Computed values

r²SCAN+rVV10 run on GdZrF7 (P21, monoclinic) finished: K_0 = 30 GPa
DFT-r2SCAN run on ZrFe2SiP (I4mm, tetragonal) finished: K_0 = 143 GPa
DFT-r2SCAN run on La4Ir2Sn3Ge2 (C2/m, monoclinic) finished: K_0 = 74 GPa
DFT-r2SCAN run on SrThIr4 (F-43m) finished: K_0 = 193 GPa
r²SCAN+rVV10 run on CrSbSe3 (Pnma, orthorhombic) finished: K_0 = 42 GPa
DFT-r2SCAN run on alunite (KAl3(SO4)2(OH)6) finished: K_0 = 64 GPa
DFT-r2SCAN run on BaAgCuS2 (Cmme, orthorhombic) finished: K_0 = 56 GPa
DFT-r2SCAN run on TiPtGa (P63/mmc, hexagonal) finished: K_0 = 170 GPa
DFT-r2SCAN run on Sr2MgCrO6 (I4/m, tetragonal) finished: K_0 = 148 GPa
r²SCAN+rVV10 run on CsY5S8 (C2/m, monoclinic) finished: K_0 = 44 GPa
DFT-r2SCAN run on CuCl (Pa-3, cubic) finished: K_0 = 66 GPa [observed: CuCl (cubic ZnS type, F-43m): bulk modulus 40 GPa (mean cation polyhedral modulus, equals crystal's by symmetry)]
MACE-MPA-0 (machine-learned potential) run on Ti2CdAu (Pmm2, orthorhombic), m/n superlattice, m = 3, n = 3 finished: K_0 = 114 GPa